Computed values

With DFT (PBE), we obtain for yttrium nickel boride (YNi2B2) (No. 139) a volume of the unit cell of 114.2 Å³, a number of atoms in the cell of 10 and a volume per atom of 11.42 Å³.

Calculations on Fe7BC2 (No. 36) with DFT (PBE) yield a volume of the unit cell of 366.8 Å³ and a number of atoms in the cell of 40.

Calculations on LaPdPb2Si (I4mm) with PET-MAD-S 1.6 (machine-learned potential) yield a volume of the unit cell of 246.0 Å³, a number of atoms in the cell of 10 and a volume per atom of 24.60 Å³.

Calculations on MnCu4In (P63mc) with DFT (r2SCAN) yield a volume of the unit cell (12 atoms) of 164.6 Å³ and a volume per atom of 13.72 Å³.

Calculations on mercury zinc telluride (Hg2Zn3Te5) (No. 160) with DFT (PBEsol) yield a volume of the unit cell (hexagonal axes) of 913.7 Å³ and a number of formula units Z of 3.

With DFT (r2SCAN), we obtain for lacunar spinel Ti4GaS8 a volume of the unit cell (Z = 4) of 990.7 Å³.

Calculations on Sn4PtS9Se (No. 8) with r2SCAN+D3(BJ)+SOC yield a volume of the unit cell of 678.8 Å³ and a number of formula units Z of 2.

Calculations on SrRh2Bi2 intermetallic (No. 11) with DFT (r2SCAN) yield a volume of the unit cell of 242.6 Å³ and a number of atoms in the cell of 10.